Calculated properties

| Formula | Symmetry | Case | Method | Remark | Result |
|---|---|---|---|---|---|
| ZnAlON | Pmc21 | O vacancy | DFT-HSE06 | further charges may be stable | trap level E<sub>t</sub> − E<sub>v</sub> (0/2+) 1.36 eV; trap depth E<sub>c</sub> − E<sub>t</sub> (0/2+) 2.08 eV |
| Ba<sub>2</sub>Ta<sub>2</sub>O<sub>7</sub> | Imma, no. 74 | - | TM | doubtful: it includes the strain energy of another functional's geometry | formation energy per atom -3.06 eV per atom |
| W<sub>5</sub>Mo<sub>11</sub> | Pm, no. 6 | - | DFT-r2SCAN | - | W 5d partial density of states at the Fermi level per eV per W atom 0.40; Mo 4d partial density of states at the Fermi level per eV per Mo atom 0.49 |
| Sr2VO4Cl | Pbcm | - | DFT-r2SCAN | - | static ε<sub>r</sub> 8.5 |